{"compound": "rubidium calcium neptunium selenide Rb3Ca2NpSe6", "space_group": "C2/m", "method": "r2SCAN+rVV10", "energy above hull [meV/atom]": 32, "cohesive energy [eV/atom]": 4.08, "density [g/cm³]": 4.72, "formation energy with spin-orbit coupling [eV/atom]": -1.746}
{"compound": "PdMnAsO6", "space_group": "C2/c", "method": "r2SCAN+U", "energy above hull [meV/atom]": 46, "density [g/cm³]": 6.06}
{"compound": "LaPrH2Cl4", "space_group": "P-6m2", "method": "r2SCAN+rVV10", "remark": "4f levels left out", "energy above hull [meV/atom]": 7, "density [g/cm³]": 3.95}
{"compound": "potassium technetium oxide K5TcO6", "space_group": "C2/m", "method": "r2SCAN meta-GGA", "energy above hull [meV/atom]": 0.0, "cohesive energy [eV/atom]": 3.97, "density [g/cm³]": 3.28}
{"compound": "PbGeB2O6", "space_group": "R-3", "method": "r2SCAN meta-GGA", "energy above hull [meV/atom]": 26, "cohesive energy [eV/atom]": 5.73, "density [g/cm³]": 5.98, "formation energy with spin-orbit coupling [eV/atom]": -2.077}
{"compound": "barium strontium vanadium fluoride BaSrVF6", "space_group": "P-31c", "method": "r2SCAN+U", "energy above hull [meV/atom]": 101, "density [g/cm³]": 3.92}
{"compound": "cesium magnesium hexacyanoferrate(II) (Cs2MgFe(CN)6)", "space_group": "Fm-3m", "method": "r2SCAN meta-GGA", "energy above hull [meV/atom]": 0.0, "cohesive energy [eV/atom]": 5.55, "density [g/cm³]": 2.98}
{"compound": "V4OF11", "space_group": "C2", "method": "r2SCAN+U", "energy above hull [meV/atom]": 2, "density [g/cm³]": 3.56}